Formula  Symmetry  Theory  Result
Al  -  r2SCAN  unit cell volume (4 atoms) 63.46 Å³
trigonal Cu$_{2}$ZnO$_{3}$  No. 164  r2SCAN  unit cell volume 56.59 Å³; number of formula units Z 1; volume per atom 9.432 Å³